Computed values

1. trigonal SrMgAu2Ge2 (No. 164): r2SCAN interband ε2 (3 eV) 14, interband ε2 (5 eV) 5.7
2. monoclinic VB3 (No. 12): r2SCAN interband ε2 (0.5 eV) 34, interband ε2 (0.75 eV) 25, interband ε2 (1 eV) 25, interband ε2 (1.25 eV) 31, interband ε2 (1.5 eV) 28, interband ε2 (2 eV) 25